cubic Cd$_3$SnSe$_4$ (Pm$\bar{3}$m, no. 221) was studied in hybrid DFT (HSE06) (remark: doubtful: it includes the strain energy of another functional's geometry), where its ΔE$_{mix}$ vs. Fm$\bar{3}$m CdSe and Fm$\bar{3}$m SnSe equals 7.462 meV atom⁻¹.